First-principles data

Calculations on ScBiSr$_{2}$O$_{6}$ in No. 14 with GGA-PBE yield a cell volume (Z = 2) of 284.2 Å³.

With r2SCAN meta-GGA, we obtain for IrCaAs in No. 109 a cell volume of 252.0 Å³ and a number of atoms in the cell of 12.

With r2SCAN meta-GGA, we obtain for Ga$_{4}$Ag$_{8}$Sr in No. 139 a cell volume of 474.2 Å³ and a number of formula units Z of 2.

Calculations on ZrBr$_{4}$ in No. 13 with MACE-MPA-0+D3(BJ) (machine-learned potential) yield a cell volume of 320.5 Å³ and a number of formula units Z of 2.

Calculations on rocksalt SiC with GGA-PBE yield a cell volume (8 atoms) of 66.75 Å³.

Calculations on Al$_{4}$PAs$_{3}$ in No. 38 with SevenNet-l3i5 (machine-learned potential) yield a cell volume of 363.5 Å³ and a number of atoms in the cell of 16.

With PET-MAD-S 1.6 (machine-learned potential), we obtain for Al$_{3}$ScN$_{4}$ in No. 221 a cell volume of 73.13 Å³, a number of formula units Z of 1 and a volume per atom of 9.141 Å³.

With r2SCAN+rVV10, we obtain for Nb$_{4}$TiSe$_{8}$ in No. 194 a cell volume (26 atoms) of 536.4 Å³.

With HSE06 hybrid DFT, we obtain for RbLiO in P63/mmc a cell volume of 91.86 Å³ and a number of formula units Z of 2.

Calculations on CrIn$_{2}$F$_{4}$ in No. 12 with r2SCAN+U yield a cell volume of 276.4 Å³ and a number of atoms in the cell of 14.

Calculations on cubic double perovskite BiNaCs$_{2}$F$_{6}$ with GGA-PBE yield a cell volume of 814.6 Å³ and a number of formula units Z of 4.

With MACE-MPA-0+D3(BJ) (machine-learned potential), we obtain for In$_{3}$AlGeO$_{8}$ in No. 8 a cell volume (26 atoms) of 322.4 Å³.